According to r2SCAN meta-GGA, rock-salt PbSe (Fm$\bar{3}$m, no. 225) has a valence band edge slope dE_v/dT at 300 K with fixed lattice parameters of -0.06 meV/K, a zero-point renormalization of the valence band maximum at fixed lattice parameters of 8 meV and a fixed-lattice ΔE$_{VBM}$(300 K) of -9 meV.
According to r2SCAN+SOC, monoclinic Ni$_3$Pt$_2$ (P2$_1$/m, no. 11) has an anisotropy constant K of 1.76 MJ/m³, a MAE of 0.24 meV per magnetic atom, a μ₀H_K of 8.2 T, a magnetic hardness parameter κ of 2.76, an upper limit of the energy product of 58 kJ/m³ and a spin part of the magnetisation of 0.54 T.
According to r2SCAN+U, Sr2NiRuO6 (P4/mnc) has a mean atomic volume of 12.0 Å³/atom.
According to r2SCAN meta-GGA, tetragonal YNb$_2$Ge$_2$ (I4/mmm, no. 139) has a real permittivity ε′ at 633 nm of 7.7 and an imaginary permittivity ε″ at 633 nm of 25.
At the HSE06+BSE level, rhombohedral Zn$_2$TiGeO$_6$ (R3, no. 146) shows a binding energy of the lowest zero-momentum exciton of 0.819 eV, a photon energy of the first optically allowed exciton resonance of 3.950 eV and a refractive index n at 589 nm with electron-hole interaction of 2.229.
According to HSE06+SOC, free holes in cubic Ba$_2$ZrTiO$_6$ (Fm$\bar{3}$m, no. 225) has a largest ratio of power factor to scattering time at 300 K of 36 ×10¹⁰ W/(m K² s), a largest ratio of power factor to scattering time at 600 K of 69 ×10¹⁰ W/(m K² s) and a largest ratio of power factor to scattering time at 900 K of 87 ×10¹⁰ W/(m K² s).
At the HSE06+SOC level, n-type carriers in monoclinic BaSb$_3$ (C2/m, no. 12) shows an absolute Seebeck coefficient S(T = 300 K) at doping level N = 1e+18 cm⁻³ of 6 uV/K, an absolute Seebeck coefficient S(T = 300 K) at doping level N = 1e+19 cm⁻³ of 6 uV/K, an absolute Seebeck coefficient S(T = 300 K) at doping level N = 1e+20 cm⁻³ of 3 uV/K and an absolute Seebeck coefficient S(T = 300 K) at doping level N = 1e+21 cm⁻³ of -33 uV/K.
According to SevenNet-0+D3(BJ) (machine-learned potential), rhombohedral Li$_2$SnBr$_6$ (R$\bar{3}$, no. 148) (at 4 GPa) (remark: without LO-TO splitting) has a highest Γ-point phonon frequency of 302 cm⁻¹.
According to r2SCAN+rVV10, a (111) slab of orthorhombic K$_5$InSe$_4$ (Pbca, no. 61) has a surface ionization potential of 3.03 eV.
At the r2SCAN with HSE06 band edges level, V$_\text{Zn}$ in orthorhombic Zn$_2$GaO$_2$N (Cmc2$_1$, no. 36) shows a double acceptor level (−1/−2) above E$_v$ of 2.37 eV and a double acceptor level (−1/−2) below E$_c$ of 0.27 eV.
According to r2SCAN meta-GGA, monoclinic YVOSe$_2$ (C2/m, no. 12) (at a temperature of 600 K) has a frequency ω at which the normalized cumulative κ$_L$ of 100 nm grains reaches 50% of 69 cm⁻¹ and a frequency ω at which the normalized cumulative κ$_L$ of 100 nm grains reaches 90% of 166 cm⁻¹.
At the GGA-PBEsol level, tetragonal Hf$_8$Rh$_2$AgAu (I4/mmm, no. 139) ((110) plane strained biaxially by -2%) shows a lowest zone-centre optic mode frequency (negative when imaginary) of 60.17 cm⁻¹.
At the r2SCAN+U+rVV10 level, TlMnScBr6 (P-31c) shows a magnetization M of 0.00 Bohr magnetons per atom.
At the r2SCAN meta-GGA level, FeIrPt2 (Cmmm) shows an electric field gradient (EFG) V$_{zz}$ at iron nuclei of -3.25 ×10²¹ V/m².
At the r2SCAN meta-GGA level, anti-CdI2-type Ta$_2$C shows a misfit strain for the best symmetry-preserving match to AlN(0001) of 0.1 %, a smallest commensurate supercell area on AlN(0001) with strain ≤ 2% of 8 Å², a misfit strain for the best simple symmetry-preserving match to AlN(0001) of 0.1 % and a misfit strain for the best simple lattice match to AlN(0001) of 0.1 %.
At the r2SCAN+U level, rhombohedral CaCu$_3$Mn$_3$RuO$_{12}$ (R$\bar{3}$, no. 148) shows a μ$_{0M}$ of 0.59 T and a Fermi-level spin polarization of 25 %.
According to DFT-LDA, monoclinic Ag$_2$Pb$_2$S$_3$ (C2/m, no. 12) (constrained to the Na$_2$Pb$_2$S$_3$ lattice) has a lowest zone-centre optic mode frequency (negative when imaginary) of 40.64 cm⁻¹.
At the r2SCAN meta-GGA level, a (110) slab of tetragonal Hf$_2$Pd$_2$InBi (I$\bar{4}$2d, no. 122) (top layer Hf$_2$Pd$_2$InBi, then Hf$_2$Pd$_2$InBi, from the bulk band edges) shows a surface ionization potential of 4.36 eV.
At the LAK level, tetragonal ScPt$_5$As (P4/mmm, no. 123) (constrained to the YPt$_5$As lattice) shows a density of states N(E) averaged over approximately E$_F$ ± 0.2 eV of 0.244 states/eV per atom.
According to MACE-MPA-0 (machine-learned potential), rhombohedral NiSnF$_6$ (R$\bar{3}$, no. 148) ([0001] axis strained uniaxially by -2%) (remark: without LO-TO splitting) has a highest Γ-point phonon frequency of 599 cm⁻¹.
At the r2SCAN meta-GGA level, orthorhombic Mg$_3$IrGa (Pmmn, no. 59) shows an imaginary dielectric function ε$_2$ (interband only) at 3 eV of 11 and an imaginary dielectric function ε$_2$ (interband only) at 5 eV of 5.4.
At the r2SCAN+rVV10 shifted to the HSE06 gap level, triclinic K$_2$AtBr$_5$ (P$\bar{1}$, no. 2) shows a theoretical absorption onset energy minus bandgap of 0.01 eV, a lowest photon energy with direct absorption coefficient α$_{dir}$ ≥ 10 μm⁻¹ of 2.48 eV, a coefficient of direct absorption for 589 nm light of 0.00 per μm and a limiting efficiency of a 0.5-micrometre-thick solar cell based on the direct absorption spectrum of 12.8 %.
At the r2SCAN+U+rVV10 level, TlNiIrCl6 (P312) shows a ΔE$_{hull}$ of 38 meV atom⁻¹, a density ρ of 4.77 g/cm3 and a ΔE$_f$ with SOC of -0.867 eV per atom.
At the r2SCAN+rVV10 level, orthorhombic La$_4$CuTe$_3$ (Cmmm, no. 65) shows an electric field gradient (EFG) V$_{zz}$ at copper nuclei of -3.61 ×10²¹ V/m², a η$_Q$(Cu) of 0.67, a magnitude of e²qQ/h at the Cu site of 19.2 MHz and a highest ν$_{NQR}$(Cu) of 10.3 MHz.
According to GGA-PBEsol, rhombohedral MgV$_2$S$_3$ (R$\bar{3}$c, no. 167) has a theoretical smallest direct band-gap energy E$_g$,dir of 0.61 eV.
At the a dielectric-dependent hybrid+SOC level, the junction between SrTiO$_3$ and SrHf$_x$Ti$_{1-x}$O$_3$ (x = 0.5) (substrate: SrHf$_{0.5}$Ti$_{0.5}$O$_3$(001)) shows a VBO (SrTiO$_3$ relative to SrHf$_{0.5}$Ti$_{0.5}$O$_3$) of 0.558 eV, a theoretical band gap E$_g$ of SrTiO$_3$ of 3.355 eV and a theoretical band gap E$_g$ of SrHf$_{0.5}$Ti$_{0.5}$O$_3$ of 4.728 eV.
According to r2SCAN meta-GGA, Ir-193 Mossbauer data on skutterudite Sn$_3$Ir$_2$S$_3$ has an average isomer shift relative to Ir metal of -0.76 mm/s.
According to r2SCAN+U, monoclinic Li$_2$FeP$_2$O$_7$ (C2/c, no. 15) has a formation energy from the elements of -2.42 eV per atom.
According to HSE06 hybrid DFT, the (10-11) surface of FePt3 (P63/mmc) (9.7 Å film) (remark: doubtful: it includes the strain energy of another functional's geometry) has a surface energy per unit area of 2.04 J m-2.
According to r2SCAN meta-GGA, hexagonal CaBi$_4$Si$_3$O$_{13}$ (P6$_3$, no. 173) (at a temperature of 300 K) has a 100 × F$_{cubic}$/F$_{harmonic}$ at classical thermal displacements of 14, a 100 × τ$_{4ph}$⁻¹/τ$_{total}$⁻¹ for heat-carrying modes of 30 and a percentage contribution of tunneling to thermal conductivity of 65.
At the r2SCAN shifted to the HSE06 gap level, tetragonal RbCuF$_3$ (P4/mbm, no. 127) shows a RI (long-wavelength limit) of 1.61, an electronic dielectric constant of 2.61, a refractive index at 589 nm of 1.65, a static electronic birefringence of 0.038, a double refraction for 589 nm light of 0.040 and a V$_d$ of 24.
According to r2SCAN meta-GGA, FeAsSe (P21/c) (at 300 K) has a median free path of the heat carriers of 69 nm, a median speed of heat-carrying phonons of 3.3 km s⁻¹ and a median phonon lifetime (heat-carrying modes) of 20 ps.